Calculated properties

formula & symmetry & case & theory & remark & result \\
\hline
O12 S3 V2 & C2/c & - & r2SCAN+U & - & bulk modulus 78 GPa \\
Ag1 Cd2 Ga1 O4 & I-42m & - & r2SCAN with spin–orbit coupling & The undoped crystal's own electrons and holes change the coefficient by 10 μV/K or more up to 10²⁰ per cm³ at 300 K, up to 10²¹ at 600 K and up to 10²¹ at 900 K, and the second set's often at heavier doping and lower temperature too. Those values, of which some even have their sign reversed, hang on the overlap, and on giving electrons and holes the same relaxation time. r2SCAN can close a real gap. HSE06 gives these bands a gap of 1.07 eV & S$_{a}$ (undoped, 300 K) -34 μV K⁻¹; S$_{a}$ (undoped, 600 K) -43 μV K⁻¹; S$_{a}$ (undoped, 900 K) -53 μV K⁻¹; undoped c-axis Seebeck coefficient at 300 K -74 μV K⁻¹; undoped c-axis Seebeck coefficient at 600 K -82 μV K⁻¹; undoped c-axis Seebeck coefficient at 900 K -89 μV K⁻¹ \\
Sc6FeCo & I4/mmm & - & DFT (r2SCAN) & - & absorptive part of the interband relative permittivity at 3 eV 13; absorptive part of the interband relative permittivity at 5 eV 6.0 \\
Y4InGaN2 & P-6m2 & - & MACE-MPA-0 (machine-learned potential) & - & lowest q = 0 optical phonon frequency ν$_{opt}$ (minus sign if imaginary) 52.65 cm-1 \\
C$_{5}$H$_{5}$BrClN & Pca2$_{1}$ & at a pressure of 1 GPa & HSE06+D3(BJ) & - & theoretical E$_{g}$ 4.03 eV \\
C1 N2 O2 Y2 & P6$_{3}$/mmc & at a temperature of 300 K & DFT (r2SCAN) & - & a-axis lattice thermal conductivity of a single 100 nm grain 8.3 W/mK; κ$_{L}$ ∥ b (within one 100 nm grain) 8.3 W/mK; lattice contribution to the thermal conductivity along c within one grain of size 100 nm 3.9 W/mK \\
hexagonal La2O3 & P-3m1 & Ge on La's site next to a vacancy of O & DFT (r2SCAN) & - & (+1/+3) CTL above the VBM 2.08 eV; (-1/+1) CTL above the VBM 3.37 eV; (-3/-1) CTL above the VBM 3.57 eV \\
Ge1 Hg2 P4 Si1 & I-4 & n-type carriers & r2SCAN with spin–orbit coupling & - & thermoelectric power (TEP) at 600 K with doping of 1e+18 per cubic centimetre -438 μV K⁻¹; thermoelectric power (TEP) at 600 K with doping of 1e+19 per cubic centimetre -260 μV K⁻¹; thermoelectric power (TEP) at 600 K with doping of 1e+20 per cubic centimetre -122 μV K⁻¹ \\
Cd1 O12 Pu3 Tl4 & Im-3m & - & r2SCAN+U & - & E$_{hull}$ 182 meV atom⁻¹; D$_{calc}$ 9.76 g/cm3 \\
Y5Sc4 & I4/mmm & - & DFT (r2SCAN) & - & saturation magnetisation μ_0M_s 0.086 T; degree of spin polarisation at the Fermi energy -14 % \\
Ba4AuSe3 & Pmmm & - & r2SCAN+rVV10 & - & magnetic moment per atom 0.05 μB/atom \\
TbCuSi & P63/mmc & - & DFT (r2SCAN) & - & intraband plasma frequency 2.89 eV; rms band velocity at the Fermi level 3.74 ×10⁵ m/s; product of resistivity and mean free path 28.2 ×10⁻¹⁶ Ω m²; plasma frequency along the direction where it is lowest 1.94 eV; max. plasma freq. 3.27 eV; resistivity–mean free path product along the best axis 23.1 ×10⁻¹⁶ Ω m² \\